Calculated properties

BaSrGa2F10 (space group Imm2) was studied in HSE06, where its calculated minimum direct band gap equals 7.529 eV. Within r²SCAN, with independent particles, Fe5GeB2 (space group I4/mcm) is found to have an imaginary part of the film's refractive index at 365 nm of 2.30 and a Re(ñ) of the film at 365 nm of 2.48. Within r2SCAN, delta-TiH<sub>2</sub> (space group Fm-3m) is found to have a closest Ti–H contact distance of 1.91 Å. Within r2SCAN, HgAs<sub>2</sub> (space group Pna2<sub>1</sub>) is found to have a volume of 27.6 Å3/atom. C<sub>15</sub>H<sub>11</sub>NO<sub>4</sub> (space group P-1) was studied in r²SCAN+rVV10, where its C 2p orbital occupancy per atom equals 2.7, its band center ε_2p − E<sub>VBM</sub> of occupied C states equals -5.12 eV, its H 1s orbital occupancy per atom equals 0.7, its band center ε_1s − E<sub>VBM</sub> of occupied H states equals -6.23 eV, its O 2p orbital occupancy per atom equals 4.7 and its band center ε_2p − E<sub>VBM</sub> of occupied O states equals -3.43 eV. AgCuAl2Te4 (space group I-4, #82) was studied in r²SCAN with spin–orbit coupling, where its intrinsic S at T = 900 K (DOS scattering model) equals -782 μV K⁻¹. In<sub>2</sub>CoTeO<sub>8</sub> (space group Cmmm) (evaluated at temperature T = 300 K) was studied in r²SCAN+U, where its median free path of the heat carriers equals 20 nm, its v<sub>median</sub> of heat-carrying phonons equals 3.5 km/s and its median phonon lifetime (heat-carrying modes) equals 5.1 ps. Within r2SCAN, Mn<sub>5</sub>CrW<sub>2</sub>B<sub>2</sub> (space group P4/mbm) is found to have a resistivity–mean free path product along the worst axis of 33.0 ×10⁻¹⁶ Ω m². BiMgRbCl<sub>6</sub> (space group P312) was studied in PBEsol, where its bulk modulus equals 15 GPa. ZrHf<sub>2</sub>N<sub>4</sub> (space group Cmcm) was studied in r2SCAN, where its spin-orbit-corrected cohesive energy E<sub>coh</sub> equals 7.11 eV atom⁻¹. Sr2CuCl6 (space group P21/c) was studied in HSE06, where its calculated band gap equals 2.81 eV. Within r2SCAN, NaCl-type GaN (uniaxial strain ∥ [001]: -1%) is found to have a calculated minimum direct band gap of 3.342 eV. Measurements on unstrained GaN (P63mc) find a band gap of 3.4 eV (bulk). AgF (space group P6<sub>3</sub>/mcm) was studied in r2SCAN, where its electric field gradient V<sub>zz</sub> at Ag equals 6.43 ×10²¹ V/m², its η<sub>Q</sub>(Ag) equals 0.80, its electric field gradient V<sub>zz</sub> at F equals 7.94 ×10²¹ V/m² and its η<sub>Q</sub>(F) equals 0.25. Within r2SCAN, Au<sub>13</sub>Ge<sub>2</sub> (space group P-1) is found to have a formation energy from the elements of 0.07 eV atom⁻¹. Within r2SCAN, In<sub>2</sub>Zn<sub>3</sub>O<sub>6</sub> (space group R3m) (remark: signs depend on the cell's orientation) is found to have a piezoelectric polarisation per unit strain, e<sub>15</sub> of -0.04 C/m2, a piezoelectric polarisation per unit strain, e<sub>22</sub> of -0.06 C/m2, a piezoelectric polarisation per unit strain, e<sub>31</sub> of 0.17 C/m2 and a piezoelectric polarisation per unit strain, e<sub>33</sub> of 0.74 C/m2. a film of SrCO<sub>3</sub>(001) on CdTe(110) was studied in r²SCAN+rVV10, where its work of separation equals 0.186 J/m², its shortest interatomic distance across the interface equals 2.27 Å and its interfacial dipole equals -0.948 eV. Within r2SCAN, VH2 on 6H-SiC(0001) is found to have an interface energy per unit area of 0.81 J/m². Ca3Pd2Zn9 (space group Immm) was studied in r2SCAN, where its hyperbolic bandwidth equals 0.00 eV and its average interband ε₂ between 800 and 2500 nm equals 49. Within r²SCAN+rVV10, SnK<sub>6</sub>I<sub>8</sub> (space group Fm-3m) is found to have a formation energy from the elements of -1.45 eV atom⁻¹. Rb3ZrSe3 (space group C2/m) was studied in r²SCAN+rVV10, where its splitting of the top two valence bands equals 2.37 eV. Within r2SCAN, Pd<sub>2</sub>Fe<sub>2</sub>Hf<sub>3</sub>As<sub>4</sub> (space group Pm) is found to have a volume of 17.3 Å3/atom. N-type carriers in Sn<sub>3</sub>Sr<sub>2</sub>O<sub>8</sub> (space group C2/m) was studied in HSE06 with spin–orbit coupling, where its maximum power factor divided by relaxation time at 300 K equals 2.5 ×10¹⁰ W/(m K² s), its maximum power factor divided by relaxation time at 600 K equals 7.1 ×10¹⁰ W/(m K² s) and its maximum power factor divided by relaxation time at 900 K equals 13 ×10¹⁰ W/(m K² s). Within MACE-MPA-0 (machine-learned potential), Pb<sub>2</sub>MgSbBi (space group Cmc2<sub>1</sub>) (remark: without LO-TO splitting) is found to have a top zone-centre optical mode of 189 cm-1. C<sub>10</sub>H<sub>12</sub>N<sub>2</sub>O<sub>2</sub>S (space group P-1) was studied in r²SCAN+rVV10, where its electron band mass equals 5.60 mₑ.